We ran r2SCAN meta-GGA on triclinic Ca₄P₆O₁₉ (space group P-1, No. 2) and found that its frequency of the most intense IR-active phonon is 920 cm^-1, its IIR of the strongest band is 1894 km/mol, its infrared intensity sum is 20314 km/mol and its wavenumber of the highest-lying longitudinal polar phonon is 1331 cm^-1. When CaAgInF6 (space group P42nm) is calculated with r2SCAN meta-GGA (remark: signs depend on the cell's orientation), the d15 is -1.0 pC/N, the d31 is -0.6 pC/N and the d33 is 0.8 pC/N.